Simulation summary

PBEsol+D3(BJ) predicts that AlAgRb$_{2}$Cl$_{6}$ (Fm$\bar{3}$m, #225) has a volume of the conventional unit cell of 976.1 Å³, a number of atoms in the cell of 40 and a volume per atom of 24.40 Å³.